Simulation summary

| compound | symmetry | functional | absolute CBM offset between spin channels [eV] | interband spacing to the next-higher band at the electron band edge [eV] | minimum energy spacing between the highest and second-highest valence bands near the band edge [eV] | minimum eigenvalue of the hole effective-mass tensor [m_e] | absolute VBM offset between spin channels [eV] | energy separation between the highest and second-highest valence bands at the VBM k-point [eV] |
|---|---|---|---|---|---|---|---|---|
| K2ZnGeO4 | Pca21, no. 29 | a calculation of effective masses (r²SCAN on HSE06's structure, without spin-orbit coupling) | 0.00 | 1.14 | 0.00 | 31.05 | 0.00 | 0.03 |